Simulation summary

[PBEsol+DMFT] tetragonal Ru2Ir9Co [P4/mmm, No. 123], under an applied pressure of 4.5 GPa: electronic heat capacity coefficient γ = 28.27 mJ/(mol K²)